Simulation summary

Crystal & Space group & Case & Method & Remark & Net magnetic moment [μB per atom] \\
\hline
rhombohedral CrSc$_{3}$O$_{6}$ & R-3 & - & rVV10 & - & 0.30 \\
tetragonal Zn$_{2}$PtMn & I4/mmm & 3 GPa & DFT (PBEsol) & - & 0.89 \\
Ni2Ir2Pt & C2/m & - & DFT (r2SCAN) & - & 0.00 \\
monoclinic IrCuF$_{6}$ & C2/c & - & DFT (r2SCAN) & - & 0.25 \\
trigonal ZrSrTeO$_{6}$ & P312 & - & r²SCAN+rVV10 & - & 0.00 \\
cubic AlIr$_{2}$Mn & Fm-3m & in the MnCo$_{2}$Al lattice & hybrid DFT (HSE06) & - & 1.07 \\
Cs2NaAmBr6 & Fm-3m & - & r²SCAN+rVV10 & - & 0.60 \\
trigonal Co$_{7}$Mn$_{3}$Dy$_{2}$ & P-3m1 & - & DFT (r2SCAN) & 4f moments left out & 1.84 \\
hexagonal CoMnSi & P-62m & - & WC & - & 1.07 \\
Ba2HgS3 & Pnma & - & DFT (r2SCAN) & - & 0.00 \\
hexagonal Co$_{3}$W$_{2}$P & P6$_{3}$/mmc & - & DFT (r2SCAN) & - & 0.00 \\
tetragonal In$_{3}$Hg$_{2}$Ag$_{3}$Te$_{8}$ & P-4 & - & r²SCANh & - & 0.00 \\
orthorhombic Zn$_{3}$PdTi$_{2}$ & Fmmm & - & DFT (r2SCAN) & - & 0.00 \\
monoclinic LiGeVTe$_{3}$ & P2$_{1}$/m & - & r²SCAN+rVV10 & - & 0.00 \\
monoclinic SnAg$_{2}$CeBr$_{8}$ & P2/m & - & r²SCAN+rVV10 & - & 0.06 \\
orthorhombic RuNiCrMo & Pmmm & - & DFT (r2SCAN) & - & 0.00 \\
tetragonal AlCo$_{3}$Ti$_{2}$ & P4/mmm & (001) plane strained biaxially by -2.25%, remaining dimensions unchanged & DFT (r2SCAN) & - & 0.35 \\
rhombohedral CrCuTe$_{2}$ & R-3m & - & DFT (r2SCAN) & - & 0.75 \\
monoclinic Cu$_{3}$Pd$_{4}$V$_{2}$ & C2/m & - & DFT (r2SCAN) & - & 0.00 \\
monoclinic CoZnTe$_{3}$O$_{8}$ & C2 & - & r²SCAN+U & - & 0.00 \\
monoclinic CdAg$_{12}$Ca$_{5}$Te$_{12}$ & C2/m & - & HSEsol & - & 0.00 \\
monoclinic AgSeBr$_{4}$ & C2/c & - & r²SCAN+rVV10 & - & 0.00 \\
monoclinic MgRb$_{2}$I$_{4}$ & P2$_{1}$/m & - & r²SCAN+rVV10 & - & 0.00 \\
hexagonal titanium(IV) telluride & P6$_{3}$mc & - & r²SCAN+rVV10 & - & 0.00 \\
Ce2Co2TiGeH2 & P4mm & - & DFT (PBEsol) & - & 0.06 \\
orthorhombic UNiTlTe$_{3}$ & Cmcm & - & r²SCAN+rVV10 & - & 0.00 \\
monoclinic AuGeP$_{2}$O$_{8}$ & C2/m & - & DFT (r2SCAN) & - & 0.00 \\
triclinic IrSr$_{2}$TlO$_{6}$ & P-1 & - & DFT (r2SCAN) & - & 0.00 \\
SbSiTe3 & R-3, No. 148 & - & DFT (r2SCAN) & - & 0.00 \\
cubic NiIrSrBaO$_{6}$ & F-43m & - & hybrid DFT (HSE06) & - & 0.50 \\
α-GeTe & R3m & - & r²SCANh & - & 0.00 \\
trigonal TiYbSbO$_{6}$ & P312 & - & DFT (r2SCAN) & - & 0.11 \\